First-principles data

crystal	symmetry	system	functional	remark	result	measured
Pd₂SnY	Fm3̄m, No. 225	-	r²SCAN	-	imaginary dielectric function ε2 (interband only) at 0.5 eV 43; imaginary dielectric function ε2 (interband only) at 0.75 eV 37; imaginary dielectric function ε2 (interband only) at 1 eV 19; imaginary dielectric function ε2 (interband only) at 1.25 eV 26; imaginary dielectric function ε2 (interband only) at 1.5 eV 25; imaginary dielectric function ε2 (interband only) at 2 eV 13	-
NiFeO(PO4)	Pnma	at 600 K	r2SCAN+U	-	cubic-to-harmonic force ratio in percent at classical thermal displacements 20; four-phonon share of heat-carrying phonon scattering in per cent 17; coherence contribution to lattice thermal conductivity in percent 28	-
Bi₆Ca₄Rh₇	Im3̄m, No. 229	-	r²SCAN	-	mean Bader charge on calcium atoms 1.38 e; mean Bader charge on rhodium atoms -0.68 e; mean Bader charge on bismuth atoms -0.13 e	-
AuFe₆Pd₁₂	R3̄, No. 148	-	r²SCAN	-	distance between the nearest iron and palladium atoms 2.62 angstrom; distance between the nearest palladium and gold atoms 2.80 angstrom	-
Mg2TiRh2	Cmmm	-	r²SCAN	elastically unstable	ρ_calc 5.85 g cm⁻³	-
CoCu₆Pt	P6̄m2, No. 187	in the unit cell of CoPtNi₆	PBEsol+DMFT	-	largest local d moment surviving at long times in the paramagnet 1.291 μ_B; maximum equal-time d-shell moment 1.680 μ_B; QP mass enhancement 3.177	-
Pt₇ScSi₂	I4/mmm, No. 139	-	r²SCAN	-	number of 3d electrons per scandium atom in filled states 1.8; occupied Sc 3d band center relative to the Fermi level -3.10 eV; number of 5d electrons per platinum atom in filled states 9.0; occupied Pt 5d band center relative to the Fermi level -3.71 eV; number of 3p electrons per silicon atom in filled states 2.8; occupied Si 3p band center relative to the Fermi level -5.40 eV	-
ordered Sr₀.₅Ca₀.₅F₂	R3̄m, No. 166	-	GW (G0W0 from r2SCAN)	-	calculated direct band gap 11.32 eV; quasiparticle weight at the valence band maximum 0.81; quasiparticle residue at the bottom of the conduction band 0.90; calculated energy gap including spin-orbit interaction 11.10 eV; calculated SOC-corrected minimum direct gap 11.29 eV	-
BaInZn₃	I4mm, No. 107	-	GGA-PBEsol	-	formation energy per atom -0.22 eV/atom	-
Gd₂O₁₄S₂Te₂Zn	P1̄, No. 2	at a temperature of 300 K	r²SCAN	-	heat capacity at constant volume (Cv) 2.13 MJ/(m³ K)	-
Au₂Ge₉In₂₂S₄₄	P1̄, No. 2	-	r2SCANh	-	formation energy per atom -0.55 eV/atom	-
BaMnO₈P₂	P3̄, No. 147	-	r2SCAN+U	-	Curie-Weiss temperature θCW 3.9 K	-
Cr2As	P-62m	-	r²SCAN	-	formation energy per atom -0.18 eV/atom	-
Fe₅K₁₇O₁₆(010) surface	Cm, No. 8	outermost layer K, subsurface K and O, from the bulk band edges	HSE	-	valence band maximum below the vacuum level 2.50 eV	-
GaInLa₂O₆	R3̄, No. 148	-	GGA-PBEsol	-	lowest optical-branch frequency at the BZ center (negative for an imaginary mode) 36.58 cm^-1	-
C₁₂H₁₅NO₆	P2₁, No. 4	-	r2SCAN+rVV10 shifted to the HSE06 gap	-	index of refraction along b at a wavelength of 589 nm 1.58; n at 589 nm along the indicatrix axis 8° from the crystallographic c axis 1.61; refractive index at 589 nm nearly normal to the bc plane 1.83	-
AgLaO₃	Pbcm, No. 57	at a temperature of 600 K	r²SCAN	-	50% quantile of the κL-weighted phonon frequency distribution 49 cm^-1; 90% quantile of the κL-weighted phonon frequency distribution 141 cm^-1	-
Co₃IrSc₂	R3̄m, No. 166	-	r²SCAN	-	N(EF) 0.73 per eV per atom	-
Ag₂Sc	I4/mmm, No. 139	-	r²SCAN	-	cell volume per atom 18.6 Å³ per atom	-
β-CdP₂	-	Mn_P defect	r2SCAN, against HSE06's band edges	-	donor ionisation energy (EC − ED) 1.62 eV; acceptor ionization energy 1.40 eV; deepest defect transition level, from the nearer of the VBM and CBM 0.74 eV	-
CdInGaSe2Te2	C2	at 4 GPa	r²SCAN	-	longest In bond length in the first coordination shell 2.746 angstrom; dilatation ΔV/V -9.675 %	-
CoGa₄Mn₃	P4/mmm, No. 123	in the unit cell of Mn₃CoAl₄	PBEsol+DMFT	-	largest local d moment surviving at long times in the paramagnet 2.769 μ_B; maximum equal-time d-shell moment 3.121 μ_B	-
Bi2O3	P1	-	r²SCAN	-	energy above the convex hull 51 meV atom⁻¹; E_coh 3.85 eV/atom; ρ_calc 8.92 g cm⁻³; formation energy per atom including spin-orbit coupling -1.060 eV/atom	Bi2O3 (P21/c): cohesive energy = 1735.6 kJ/mol (298.15 K, enthalpy of atomisation at 298 K), formation enthalpy = -573.9 kJ/mol; Bi2O3 (phase not stated): density = 9.044 g/cm³ (from fused basic nitrate)
RhZn₇	Fm3̄m, No. 225	-	r²SCAN	-	Vzz at the Rh nucleus 0.00 ×10²¹ V/m²	-